La<sub>2</sub>CuZn<sub>4</sub>Ga<sub>3</sub> (#115), neutral vacancy on the Ga sublattice (5-fold site), 30-atom cell; DFT-HSE06; average DOS within approximately ±0.4 eV of the Fermi level: 0.406 states/eV per atom
Ti<sub>2</sub>Si (#157); DFT-PBEsol; average DOS within approximately ±0.4 eV of the Fermi level: 0.720 states/eV per atom
WPt<sub>12</sub> (#204); AM05; average DOS within approximately ±0.4 eV of the Fermi level: 1.112 states/eV per atom
Sn4Zn2S3Se3 (C2/m); DFT-r2SCAN; average DOS within approximately ±0.4 eV of the Fermi level: 0.088 states/eV per atom
Ti<sub>6</sub>Co<sub>4</sub>Si<sub>3</sub>Ge<sub>3</sub> (#38), on the lattice of Hf6Co4Si3Ge3; DFT-r2SCAN; average DOS within approximately ±0.4 eV of the Fermi level: 0.844 states/eV per atom
Zr<sub>2</sub>Nb<sub>3</sub>Fe (#166), Sc substituting for Nb, 8.33% Sc; r²SCAN+rVV10; average DOS within approximately ±0.4 eV of the Fermi level: 0.846 states/eV per atom
Pd<sub>3</sub>Bi<sub>2</sub>S<sub>2</sub> (#199), neutral vacancy on the Pd sublattice, 28-atom cell; DFT-r2SCAN; average DOS within approximately ±0.4 eV of the Fermi level: 0.288 states/eV per atom
YGa<sub>3</sub> (#12), neutral interstitial He atom, 36-atom cell; N12; average DOS within approximately ±0.4 eV of the Fermi level: 0.325 states/eV per atom
Sc<sub>2</sub>CoSi<sub>2</sub> (#12); GAM; average DOS within approximately ±0.4 eV of the Fermi level: 0.708 states/eV per atom
Hf4Nb2C3N3 (P2/m), neutral Hf vacancy (site 2 of 2), 24-atom cell; DFT-r2SCAN; average DOS within approximately ±0.4 eV of the Fermi level: 0.220 states/eV per atom
L12 TiPt3 (Pm-3m), Zn substituting for Ti, 1 in 8; r²SCAN+SOC (remark: doubtful); average DOS within approximately ±0.4 eV of the Fermi level: 0.400 states/eV per atom
HfW<sub>4</sub>VN<sub>6</sub> (#156); TPSS (remark: not the ground state; doubtful); average DOS within approximately ±0.4 eV of the Fermi level: 0.593 states/eV per atom
Fe<sub>4</sub>CoNi<sub>15</sub> (#123), at 6 GPa; r²SCAN+rVV10; average DOS within approximately ±0.4 eV of the Fermi level: 0.707 states/eV per atom; spin polarization P close to the Fermi level: -59.86 %; largest local spin magnetic moment μ<sub>spin</sub>: 3.177 μB
Ta<sub>4</sub>ScV<sub>7</sub> (#20), middle pair; SCAN+rVV10 (remark: doubtful: the average over energy may be far from the value at the Fermi level itself, and can even change the other way); average DOS within approximately ±0.4 eV of the Fermi level: 1.190 states/eV per atom
PtSn (#198); DFT-PBEsol; average DOS within approximately ±0.4 eV of the Fermi level: 0.382 states/eV per atom
Ag<sub>3</sub>BiSe<sub>4</sub> (#12), Sb substituting for Se (next to 4 Ag and 2 Bi), 1 in 16; DFT-PBEsol; average DOS within approximately ±0.4 eV of the Fermi level: 0.385 states/eV per atom
InCu<sub>3</sub>O<sub>2</sub> (#72); AM05+U; average DOS within approximately ±0.4 eV of the Fermi level: 0.098 states/eV per atom
Mn<sub>2</sub>Co<sub>3</sub>Ge (#194); DFT-HSE06; average DOS within approximately ±0.4 eV of the Fermi level: 0.271 states/eV per atom; spin polarization P close to the Fermi level: -14.50 %; largest local spin magnetic moment μ<sub>spin</sub>: 4.042 μB
MnNi2Pd2Cu3 (P4mm), 1 + 1 superlattice; DFT-r2SCAN; average DOS within approximately ±0.4 eV of the Fermi level: 0.779 states/eV per atom; spin polarization P close to the Fermi level: -27.40 %; largest local spin magnetic moment μ<sub>spin</sub>: 3.696 μB
In3Al3N2As4 (P3m1), neutral In vacancy (next to 3 N), 36-atom cell; DFT-HSE06; average DOS within approximately ±0.4 eV of the Fermi level: 0.271 states/eV per atom
Mo2RuPtSi2 (P2_1/c, #14), (2+2) SL; DFT-HSE06; average DOS within approximately ±0.4 eV of the Fermi level: 0.471 states/eV per atom
CaCdCu4O6 (Pmm2), -1.5% biaxial strain in the (100) plane; DFT-PBEsol; average DOS within approximately ±0.4 eV of the Fermi level: 0.286 states/eV per atom; strain energy E<sub>s</sub>: 1.768 meV per atom; average in-plane stress (tensile positive): -1.601 GPa
Ca<sub>5</sub>Ag<sub>3</sub> (#69), neutral vacancy on the Ag sublattice (10-fold site), 32-atom cell; DFT-r2SCAN; average DOS within approximately ±0.4 eV of the Fermi level: 0.682 states/eV per atom
BaLa5S8 (I-4); MS1; average DOS within approximately ±0.4 eV of the Fermi level: 0.606 states/eV per atom
V<sub>2</sub>Te (#129), N substituting for Te, 1 in 8; HSE06+D3(BJ); average DOS within approximately ±0.4 eV of the Fermi level: 0.465 states/eV per atom
LaCoGe<sub>2</sub>Si (#42); DFT-r2SCAN; average DOS within approximately ±0.4 eV of the Fermi level: 0.353 states/eV per atom; VRH shear modulus G: 65.42 GPa; Hill-averaged Young's modulus: 163.3 GPa; Poisson's ratio (Hill): 0.248; longitudinal wave speed c<sub>L</sub> in a polycrystal: 5.333 km/s; polycrystalline shear wave velocity: 3.088 km/s
Mg<sub>2</sub>Au<sub>3</sub>Bi (#123), Ge substituting for Bi, 1 in 4; r²SCAN+SOC; average DOS within approximately ±0.4 eV of the Fermi level: 0.363 states/eV per atom
Sc<sub>3</sub>HfPd<sub>4</sub> (#166), Zr substituting for Hf, 1 in 4; DFT-PBEsol; average DOS within approximately ±0.4 eV of the Fermi level: 0.787 states/eV per atom
VIr<sub>2</sub>Zn (#123); DFT-HSE06; average DOS within approximately ±0.4 eV of the Fermi level: 0.506 states/eV per atom
ScV<sub>3</sub>B<sub>8</sub> (#191), neutral vacancy on the Sc sublattice, 48-atom cell; DFT-HSE06; average DOS within approximately ±0.4 eV of the Fermi level: 0.241 states/eV per atom
Nb<sub>3</sub>Te<sub>2</sub> (#139), P substituting for Te, 1 in 10; rev-vdW-DF2; average DOS within approximately ±0.4 eV of the Fermi level: 0.577 states/eV per atom
ScGaSe2Te (Imm2); rev-vdW-DF2; average DOS within approximately ±0.4 eV of the Fermi level: 0.450 states/eV per atom; mixing energy relative to Sc<sub>2</sub>Se<sub>2</sub>Te and Ga<sub>2</sub>Se<sub>2</sub>Te in the Immm structure: 73.59 meV per atom